Calculated properties

HLE17 run on YbBiO4 (I41/amd), on the lattice of YbVO4 (remark: 4f levels left out) finished: harmonic average of the effective mass of holes over crystal directions = 0.455 m0
DFT (r2SCAN) run on Cs2TlRh3F12 (R-3m) finished: hole effective mass mh* in the (001) plane = 11 m0, hole effective mass along the c axis = 3.2 m0